| formula | space group | theory | result |
|---|---|---|---|
| SrSO | Imm2 | r2SCAN+D3(BJ)-ATM | unit cell volume (6 atoms) 124.8 Å³ |
| tetragonal Pd27Rh3Y10 | I4/m, no. 87 | r2SCAN meta-GGA | cell volume (160 atoms) 2736 Å³ |